## C₁₀H₈I₂N₂Pd in C2/c
rVV10 results
calculated band gap: 1.43 eV

## Zn₂CuLa in Cmcm
r2SCAN results
nearest neighbours (Cu–Zn): 2.59 Å
nearest neighbours (La–Cu): 2.83 Å

## NiVNb in Amm2
r2SCAN+DMFT at 600 K with a fixed double counting, paramagnetic results
paramagnet's gap by DMFT: 0.0 eV
mass enhancement by DMFT: 1.22
electronic heat capacity coefficient γ by DMFT, per formula unit: 7.7 mJ/(mol K²)
largest instantaneous local moment along one axis by DMFT: 1.88 μB
paramagnet's largest lasting local moment along one axis by DMFT: 0.24 μB

## C₁₆H₆O₈Pb₂ in C2/m
r2SCAN+rVV10 results
electron mass (at 2° from the normal to the ab plane): 0.45 m_e
electron mass (at 2° from a): 1.2 m_e

## IrEr₇I₁₂ in R3̄
r2SCAN+rVV10 results
remark: 4f levels left out
gap slope with pressure: -134 meV/GPa
calculated gap slope with log volume: 3.02 eV
calculated least direct gap slope with log volume: 2.94 eV
hydrostatic bulk modulus: 22.5 GPa

## Au₂CuF₈ in P1̄
r2SCAN+rVV10 results
hole mass (at 3° from [10−1]): 1.7 m_e
hole mass (at 21° from [1−10]): 22 m_e

## Cu₂NdSi₂ in I4/mmm
r2SCAN results
absorption of a small sphere in water (400 to 700 nm): 15 μm²/μm³
absorption of a small sphere in water (700 to 1350 nm): 6.7 μm²/μm³

## SnPb₅S₃Te₃ in P3m1, +1.2% uniaxial deformation along [0001]
HSE06 results
calculated smallest direct gap: 0.811 eV
energy relative to the unstrained cell: 0.654 meV/atom
uniaxial stress, positive in tension: 0.541 GPa

## In₃ZnK₃Br₈ in R3̄m
r2SCAN+rVV10 results
energy above hull: 90 meV/atom
cohesive energy: 2.83 eV/atom
density: 3.58 g/cm³

## Ga₃RuLa₆ in P2₁/c
r2SCAN results
states at the Fermi level: 0.72 per eV per atom

## RbOsF6 in R-3m
LAK results
mean electron effective mass: 5.21 m_e

## cadmium diarsenide in I4₁22, -0.75% uniaxial deformation along [110]
r2SCAN+D4 results
calculated band gap: 0.59 eV
experiment: unstrained CdAs2 (I4122): band gap 1.0 eV (approximate value, crystalline)